Crystal & Symmetry & Theory & Cell volume [Å³] & Number of atoms in the cell \\
\hline
orthorhombic calcium zirconium oxide (Ca₂ZrO₄) & No. 55 & PBE0 & 185.1 & 14 \\